formula, symmetry, theory, volume per atom [Å^3/atom]
CuAl3 intermetallic, No. 123, DFT-LDA, 14